Computed values

- manganese germanide Mn₂Ge in No. 194: PET-OMat-S (machine-learned potential) unit-cell volume (Z = 2) 77.71 Å³
- calcium nickel oxide Ca₃Ni₂O₅ in No. 71: PET-OMat-S (machine-learned potential) unit-cell volume (20 atoms) 246.1 Å³, volume per atom 12.30 Å³
- HfZrB4 in Immm: DFT (PBE) unit-cell volume (12 atoms) 121.4 Å³, volume per atom 10.12 Å³
- zirconium carbide Zr₅C₄ in No. 166: r2SCAN meta-GGA unit-cell volume (hexagonal axes, Z = 3) 393.1 Å³
- SnSeTe in Pnma: r2SCAN meta-GGA unit-cell volume 408.0 Å³, number of formula units Z 4
- silver aluminum boride Ag₆Al₁₀B in No. 160: r2SCAN meta-GGA unit-cell volume (hexagonal axes) 806.8 Å³, number of formula units Z 3, volume per atom 15.82 Å³
- Sr3Mg2Cu2As4 in P-3m1: PET-OMat-S (machine-learned potential) unit-cell volume 263.1 Å³, number of atoms in the cell 11
- ZrTiN2 in P4/mmm: DFT (PBEsol) unit-cell volume 42.83 Å³, number of formula units Z 1